Simulation summary

Pd$_{8}$In$_{2}$S (space group P4/mmm) | DFT-r2SCAN | reflectivity at 450 nm: 57 % | reflectivity at 550 nm: 63 % | reflectivity at 633 nm: 65 % | reflectivity at 650 nm: 65 %
LaRh3Zn2 (space group P6/mmm) | DFT-r2SCAN | reflectivity at 450 nm: 50 % | reflectivity at 550 nm: 60 % | reflectivity at 633 nm: 62 % | reflectivity at 650 nm: 63 %
Fe$_{4}$Rh$_{2}$GaSi (space group P$\bar{4}$m2) | DFT-r2SCAN | reflectivity at 450 nm: 45 % | reflectivity at 550 nm: 57 % | reflectivity at 633 nm: 63 % | reflectivity at 650 nm: 63 %
MnFe (space group Pmmn) | DFT-r2SCAN | reflectivity at 450 nm: 55 % | reflectivity at 550 nm: 55 % | reflectivity at 633 nm: 59 % | reflectivity at 650 nm: 60 %
Mg$_{5}$AgZn$_{4}$ (space group P4/mmm) | DFT-r2SCAN | reflectivity at 450 nm: 84 % | reflectivity at 550 nm: 81 % | reflectivity at 633 nm: 89 % | reflectivity at 650 nm: 89 %
ZrRuPtIn (space group F$\bar{4}$3m) | DFT-r2SCAN | reflectivity at 450 nm: 49 % | reflectivity at 550 nm: 47 % | reflectivity at 633 nm: 52 % | reflectivity at 650 nm: 52 %
Au2ZnIn2 (space group Pmmn) | DFT-r2SCAN | reflectivity at 450 nm: 69 % | reflectivity at 550 nm: 68 % | reflectivity at 633 nm: 73 % | reflectivity at 650 nm: 73 %
URuH$_{5}$ (space group Immm) | DFT-r2SCAN | reflectivity at 450 nm: 29 % | reflectivity at 550 nm: 26 % | reflectivity at 633 nm: 38 % | reflectivity at 650 nm: 39 %